Calculated properties

When Y4HfN5 [I4/m] is calculated with PET-OMAD-S (machine-learned potential), the single-crystal elastic constant C44 is 133.4 GPa, the Poisson's ratio (Voigt–Reuss–Hill average) is 0.216, the polycrystalline longitudinal sound velocity is 7.217 km/s, the aggregate shear-wave velocity V<sub>S</sub> is 4.345 km/s and the Debye temperature from elastic constants is 600.4 K.